compound  space group  method  result  measured
PbTl2TeO8  P2/m, No. 10  DFT-r2SCAN  energy above hull 51 meV/atom; cohesive energy 3.57 eV/atom; density 8.81 g/cm³; formation energy with spin-orbit coupling -0.857 eV/atom  -
Cs2SeBr6  Fm-3m, No. 225  r²SCAN+rVV10  energy above hull 0.0 meV/atom; cohesive energy 2.57 eV/atom; density 4.50 g/cm³  -
Tl6I5Br  C2/m  r²SCAN+rVV10  energy above hull 25 meV/atom; cohesive energy 2.64 eV/atom; density 6.57 g/cm³; formation energy with spin-orbit coupling -0.654 eV/atom  -
IrSiS  P2_1, No. 4  DFT-r2SCAN  energy above hull 41 meV/atom; cohesive energy 5.59 eV/atom; density 8.84 g/cm³; formation energy with spin-orbit coupling -0.666 eV/atom  -
UAg3I2Br6  C2/m, No. 12  r²SCAN+U  energy above hull 31 meV/atom; density 5.34 g/cm³  -
AgAsF7  Imma, No. 74  DFT-r2SCAN  energy above hull 0.0 meV/atom; cohesive energy 3.29 eV/atom; density 3.80 g/cm³  -
Na5H29I2O24  P-1  r²SCAN+rVV10  energy above hull 26 meV/atom; cohesive energy 3.49 eV/atom; density 2.30 g/cm³; formation energy with spin-orbit coupling -1.078 eV/atom  -
calcium tin oxide CaSnO3  I4/mcm, No. 140  DFT-r2SCAN  energy above hull 66 meV/atom; cohesive energy 5.21 eV/atom; density 5.48 g/cm³; formation energy with spin-orbit coupling -2.429 eV/atom  CaSnO3 (perovskite type, Pnma): density = 5.572 g/cm³ (X-ray cell volume)
ordered Hg0.25Zn0.75Te  Pmn2_1, No. 31  r²SCAN+rVV10  energy above hull 9 meV/atom; cohesive energy 2.41 eV/atom; density 6.36 g/cm³; formation energy with spin-orbit coupling -0.430 eV/atom  -
GaCdIBr4  C2/m, No. 12  r²SCAN+rVV10  energy above hull 84 meV/atom; cohesive energy 2.50 eV/atom; density 3.73 g/cm³; formation energy with spin-orbit coupling -0.819 eV/atom  -
Y-Mg-Pt compound Y9Mg4Pt  P6_3/mmc, No. 194  DFT-r2SCAN  energy above hull 0.0 meV/atom; cohesive energy 3.83 eV/atom; density 4.48 g/cm³; formation energy with spin-orbit coupling -0.289 eV/atom  -
KNa2IrBr6  R3  r²SCAN+rVV10  energy above hull 75 meV/atom; cohesive energy 3.16 eV/atom; density 4.31 g/cm³; formation energy with spin-orbit coupling -1.194 eV/atom  -
cesium sodium lead oxide CsNa3PbO4  P-1, No. 2  DFT-r2SCAN  energy above hull 0.0 meV/atom; cohesive energy 3.44 eV/atom; density 4.84 g/cm³; formation energy with spin-orbit coupling -1.411 eV/atom  -
C10H12N2O2  P-1, No. 2  r²SCAN+rVV10  energy above hull 220 meV/atom; cohesive energy 4.80 eV/atom; density 1.44 g/cm³  -
rubidium neptunium fluoride RbNp2F7  Cmmm, No. 65  DFT-r2SCAN  energy above hull 128 meV/atom; cohesive energy 5.41 eV/atom; density 5.71 g/cm³  -
Pb7Cl2F12  P-6, No. 174  DFT-r2SCAN  energy above hull 0.0 meV/atom; cohesive energy 3.98 eV/atom; density 8.03 g/cm³; formation energy with spin-orbit coupling -2.293 eV/atom  density = 8.19 g/cm³ (single crystal, measured density)